compound; space group; method; remark; result
LiNiSiO4; Imma; PBE+U; -; "unit cell volume 256.8 Å³; number of formula units Z 4"
intermetallic V₅Pd; C2/m, no. 12; MEAM (force field); doubtful: it relaxed to a cell whose proportions differ from the given one's by over 8%; "conventional cell volume 169.0 Å³; number of atoms in the cell 12"
Rb₄Cu₃AuO₈ (rubidium copper gold oxide); Cm, no. 8; HSE06; -; "cell volume V 653.3 Å³; number of formula units Z 2"
intermetallic CaCdAg₄; F-43m, no. 216; MACE-MPA-0 (machine-learned potential); -; "unit cell volume (24 atoms) 508.5 Å³; volume per atom 21.19 Å³"
Ir₄Ga₃Si (iridium gallium silicide); P4/mmm, no. 123; r2SCAN; -; unit-cell volume (Z = 1) 110.1 Å³
ordered AlP₀.₅Sb₀.₅; P-4m2, no. 115; PBEsol; -; "cell volume V (4 atoms) 97.77 Å³; volume per atom 24.44 Å³"
Ca2PdIn; Cmmm; HSE06; -; "cell volume 203.3 Å³; number of atoms in the cell 8"
ZrBH; R-3m; PBEsol; -; "cell volume V (hexagonal axes) 170.6 Å³; number of atoms in the cell 18"
intermetallic LaHgAl₃; I4mm, no. 107; PBE; -; "unit-cell volume 221.1 Å³; number of formula units Z 2; volume per atom 22.11 Å³"
ZnIn2SnSb4; I-42m; r²SCAN+rVV10; -; "conventional cell volume (Z = 2) 525.4 Å³; volume per atom 32.84 Å³"
BaOs₂As₂ (barium osmium arsenide); I4/mmm, no. 139; PBEsol; -; conventional cell volume (Z = 2) 209.5 Å³
intermetallic RhSn₂; Fm-3m, no. 225; WC; -; "unit cell volume 254.0 Å³; number of formula units Z 4"
HfGeTe4; Pmn21; r²SCAN+rVV10; -; unit cell volume (12 atoms) 376.8 Å³
Cd₂AsI; I-42d, no. 122; r2SCAN; -; conventional cell volume (16 atoms) 544.8 Å³
La₂Fe₃CoAs₂N₂; Cm, no. 8; PBEsol; -; "volume of the conventional unit cell 279.9 Å³; number of formula units Z 2; volume per atom 13.99 Å³"
intermetallic LaCo₂Zn; P6₃/mmc, no. 194; PBE; -; "cell volume (Z = 6) 396.5 Å³; volume per atom 16.52 Å³"
beta1-Ni₃Si; -; TM; -; "cell volume V 41.49 Å³; number of atoms in the cell 4"
CaTiF₆ (calcium titanium fluoride); Fm-3m, no. 225; SevenNet-l3i5+D3(BJ) (machine-learned potential); -; "unit cell volume 570.3 Å³; number of formula units Z 4"
LaMo2Si2C; P4/mmm; r2SCAN; -; unit cell volume (6 atoms) 98.32 Å³
Rb₄Bi₄O₁₁F; P4/mmm, no. 123; r²SCAN+rVV10; -; "cell volume (Z = 1) 306.0 Å³; volume per atom 15.30 Å³"
Si₄CSn₃; Pm, no. 6; r2SCAN; -; "unit cell volume 175.7 Å³; number of formula units Z 1"
L12 Fe₃Ge; -; PET-OMat-S (machine-learned potential); -; cell volume (Z = 1) 47.97 Å³
Ca2Sr2SiGe; P-4m2; LDA; -; "volume of the conventional unit cell 189.7 Å³; number of formula units Z 1; volume per atom 31.61 Å³"
Al5Zn; Pmma; r²SCAN+SOC; -; conventional cell volume (Z = 2) 190.0 Å³
Ta₄Ru₂C₃N₃; P-62m, no. 189; PBE+rVV10L; -; cell volume (12 atoms) 129.2 Å³
La₂H₅ (lanthanum hydride); R-3m, no. 166; r²SCAN+rVV10; -; conventional cell volume (hexagonal axes, Z = 6) 563.2 Å³
Hf2SSe3; P3m1; LDA; -; "volume of the conventional unit cell 135.8 Å³; number of formula units Z 1; volume per atom 22.63 Å³"
ZrN (zirconium nitride); P6₃/mmc, no. 194; r2SCAN; -; "unit cell volume 50.24 Å³; number of atoms in the cell 4; volume per atom 12.56 Å³"
rock salt ScP; Fm-3m, no. 225; LDA; -; unit cell volume (Z = 4) 140.8 Å³
intermetallic NdCoAl₄; Pmma, no. 51; r2SCAN; -; volume of the unit cell (Z = 2) 210.2 Å³
GeC; R3m, no. 160; PET-OMat-S+D3(BJ) (machine-learned potential); -; unit-cell volume (hexagonal axes, 168 atoms) 2005 Å³
Cd₃Zn₂Se₄Te; Cm, no. 8; Stillinger-Weber (force field); -; "volume of the conventional unit cell 535.5 Å³; number of formula units Z 2"